Calculated properties

Task: estimate the r²SCAN result for CaRu2GeSi (I4mm, no. 107).
Answer: E_above_hull 0.0 meV/atom, cohesive energy of the solid 5.32 eV/atom, Fermi-level density of states 0.33 per eV per atom, bare linear specific-heat coefficient γb 3.90 mJ/(mol K²) and calculated density 6.54 g/cm3